cubic Al2MnV in F-43m, #216 (-2% uniaxial strain along [110]) was studied in PET-OMat-S (machine-learned potential), where its volume equals 13 Å³ per atom.
Within r²SCAN, orthorhombic Au6Cu3Mg5 in Amm2, #38 is found to have a volume of 17 Å³ per atom.
Within r2SCAN+rVV10, monoclinic Ag2CrGaSe4 in C2, #5 is found to have a volume of 24 Å³ per atom.
Within GFN1-xTB (tight binding), monoclinic As3B3GaP in Cm, #8 is found to have a volume of 15 Å³ per atom.
rhombohedral CNZr2 in R-3m, #166 was studied in r2SCAN+rVV10, where its volume equals 13 Å³ per atom.
Within SOGGA11, monoclinic Hf2NiSi2 in C2/m, #12 is found to have a volume of 16 Å³ per atom.
rhombohedral ordered Sc0.25In0.25Al0.5N in R-3m, #166 was studied in AM05, where its volume equals 10 Å³ per atom.
tetragonal AgBaGe3 in I4mm, #107 was studied in r²SCAN, where its volume equals 23 Å³ per atom.
Within r²SCAN, monoclinic Gd7O32Ta8Zr in C2, #5 is found to have a volume of 12 Å³ per atom.
tetragonal Mg5O6Zn in P4/mmm, #123 (at 3 GPa) was studied in r²SCAN, where its volume equals 9 Å³ per atom.
Within r²SCAN, triclinic NiPt2Si2 in P-1, #2 is found to have a volume of 14 Å³ per atom.
Within r²SCAN, Sr2PdCu3Ge4 in P-4m2 is found to have a volume of 19 Å³ per atom.
Within r²SCAN, rhombohedral CaMg4Zn2 in R-3m, #166 is found to have a volume of 22 Å³ per atom.
CuIn11W12O48 in P1 was studied in HSE06, where its volume equals 12 Å³ per atom.
tetragonal Ag4SnSr2Zn3 in P-4m2, #115 was studied in r²SCAN, where its volume equals 23 Å³ per atom.
Pt2HfSi in Cmcm was studied in r²SCAN, where its volume equals 16 Å³ per atom.
Within r2SCAN+U, rhombohedral HgNi4O5 in R-3m, #166 is found to have a volume of 10 Å³ per atom.
SrGaAlSe4 in P4/nbm was studied in PET-OMat-S (machine-learned potential), where its volume equals 28 Å³ per atom.
Within r²SCAN, La2IrAgGa in P21/m is found to have a volume of 25 Å³ per atom.
orthorhombic BaCuO2 in Cmmm, #65 was studied in N12, where its volume equals 15 Å³ per atom.
Cd5Ir6Al in Immm was studied in HISS, where its volume equals 16 Å³ per atom.
monoclinic C10H12O4 in P21/c, #14 was studied in r2SCAN+rVV10, where its volume equals 8 Å³ per atom.
cubic AlNi2O4 in Fd-3m, #227 was studied in r²SCAN, where its volume equals 9 Å³ per atom.
Within r2SCAN+rVV10, rhombohedral BaClSTl in R3m, #160 is found to have a volume of 33 Å³ per atom.